Simulation summary

At the r2SCAN meta-GGA level, CaRuGa4 (Pmma, no. 51) shows a wavelength (dip in reflectance) of 580 nm and a reflectance (dip in reflectance) of 48 %.
At the r2SCAN with hybrid band edges level, the a-Hf0.6Nb0.4O1.6N0.4/GaN heterojunction (remark: a learned potential made the glass) shows a hole barrier of 0.046 eV.
At the r2SCAN meta-GGA level, Y2Zr2O7 (C2/m, no. 12) shows an energy above hull of 127 meV/atom, a cohesive energy of 7.30 eV/atom and a density of 4.37 g/cm³.
At the r2SCAN meta-GGA level, Y2Pd3Ag2 (C2/m) shows an elastic constant (C44) of 56.8 GPa, an elastic constant (C55) of 33.1 GPa, an elastic constant (C66) of 55.0 GPa, an elastic constant (C15) of -9.8 GPa, an elastic constant (C25) of 3.2 GPa and an elastic constant (C35) of 5.5 GPa.
According to r2SCAN meta-GGA, ScO (R-3m, no. 166) has a daylight through a 10 nm film of 54 %, a width of hyperbolic range of 0.06 eV and a mean interband ε2 from 800 to 2500 nm of 13.
At the r2SCAN+rVV10 with HSE06 band edges level, SrGeO3(10-1) on CaMg2As2(0001) shows a valence offset (film less substrate) of -3.81 eV and a conduction offset (film less substrate) of -0.385 eV.
At the r2SCAN+U level, La2NiFeO6 (P21/c) shows a volume of 11.8 Å³/atom.
At the r2SCAN meta-GGA level, Ca2Ir7Al12 (P-6, no. 174) shows a unscreened plasma energy of free electrons of 3.08 eV, a least unscreened plasma energy over polarisations of 1.91 eV, a lowest plasmon of 18.52 eV, a plasmonic quality −ε1/ε2 at 633 nm of 0.02, a sunlight absorbed by an opaque piece of 45 % and a daylight through a 10 nm film of 31 %.
At the r2SCAN + spin-orbit coupling level, hole-type charge carriers in Bi14Mo5O36 (C2, no. 5) (remark: The holes are so heavy that they may hop rather than move in bands, which the calculation assumes) shows a Seebeck coefficient at 600 K (doping 1e+18 per cm³) of 797 μV/K, a Seebeck coefficient at 600 K (doping 1e+19 per cm³) of 598 μV/K, a Seebeck coefficient at 600 K (doping 1e+20 per cm³) of 400 μV/K and a Seebeck coefficient at 600 K (doping 1e+21 per cm³) of 201 μV/K.
According to r2SCAN meta-GGA, SnTe3O8 (Ia-3, no. 206) has a static permittivity of 64.5. In experiments on it, the static permittivity is 32 (ceramic, at 4 GHz).
At the r2SCAN's bands fitted to HSE06's (with spin-orbit coupling) level, Mg2CdZn2Te5 (C2) (temperature: 900, bands: hse06, carriers: holes, doping: 19) shows a band gap of the bands used, in HSE06 with spin-orbit coupling of 2.23 eV.
At the r2SCAN meta-GGA level, Zr2Mn5B4 (Fmmm, no. 69) shows an elastic constant (C44) of 138 GPa, an elastic constant (C55) of 83.4 GPa and an elastic constant (C66) of 132 GPa.